Computed values

crystal & symmetry & functional & remark & result \\
\hline
monoclinic InNbS$_{4}$ & P2/c & MACE-MPA-0+D3(BJ) (machine-learned potential) & - & cell volume 247.5 Å³; number of formula units Z 2; volume per atom 20.63 Å³ \\
hexagonal Y$_{2}$Mg$_{3}$N$_{4}$ & P6$_{3}$/mmc & DFT (r2SCAN) & - & cell volume 242.5 Å³; number of formula units Z 2 \\
Zn2AuSbO6 & Pbam & r²SCAN+rVV10 & - & unit-cell volume (20 atoms) 233.6 Å³ \\
monoclinic Ti$_{2}$Co$_{2}$NiAl & P2/m & SG4 & - & volume of the conventional unit cell (Z = 1) 74.59 Å³ \\
trigonal Hf$_{3}$ZrS$_{5}$Te$_{3}$ & P3m1 & r²SCAN+rVV10 & - & unit-cell volume 305.1 Å³; number of formula units Z 1; volume per atom 25.43 Å³ \\
LiIr3 & P-6m2 & DFT (PBE) & - & cell volume (Z = 1) 57.00 Å³; volume per atom 14.25 Å³ \\
rhombohedral Ba$_{4}$BiO$_{6}$ & R$\bar{3}$c & hybrid DFT (HSE06) & - & volume of the conventional unit cell (hexagonal axes) 1254 Å³; number of formula units Z 6 \\
orthorhombic PbYCuS$_{3}$ & Pnma & r²SCAN+rVV10 & - & cell volume (24 atoms) 513.6 Å³; volume per atom 21.40 Å³ \\
triclinic MgCdZnSe$_{2}$S & P1 & HISS & - & cell volume V (Z = 2) 293.9 Å³ \\
monoclinic CaHfTa$_{2}$O$_{8}$ & P2 & PBE0 & - & unit cell volume 148.6 Å³; number of formula units Z 1 \\
zinc-blende AlP & F-43m & GFN1-xTB (tight binding) & - & unit cell volume 172.0 Å³; number of formula units Z 4; volume per atom 21.50 Å³ \\
trigonal W$_{3}$As$_{2}$O$_{12}$ & P31m & DFT (PBE) & - & unit cell volume (Z = 1) 273.5 Å³ \\
trigonal FeO & P3$_{1}$21 & r²SCAN+U & - & unit cell volume 62.16 Å³; number of formula units Z 3; volume per atom 10.36 Å³ \\
orthorhombic Al$_{2}$InGaNSb$_{3}$ & Amm2 & PET-MAD-S 1.6 (machine-learned potential) & - & unit-cell volume 439.5 Å³; number of formula units Z 2 \\
orthorhombic Ti$_{4}$CS & F222 & DFT (PBE) & - & unit cell volume (Z = 4) 371.1 Å³ \\
bcc K & - & DFT (PBEsol) & doubtful & volume of the unit cell 141.4 Å³; number of atoms in the cell 2; volume per atom 70.72 Å³ \\